DFT results

Calculations on MgCd2HgSe4 [I-42m] with HSE06 yield a cell volume V of 454.6 Å³ and a number of formula units Z of 2.
Calculations on Ti6Si2B [P-62m] with r2SCAN yield a cell volume V of 131.2 Å³ and a number of atoms in the cell of 9.
With r2SCAN, we obtain for Sc₃RhPt₂ [Cmmm] a cell volume V (Z = 4) of 416.2 Å³.
Calculations on La2(C4O4)(SO4)2·4H2O [P21/c] with r2SCAN+rVV10 yield a cell volume V (64 atoms) of 675.2 Å³ and a volume per atom of 10.55 Å³.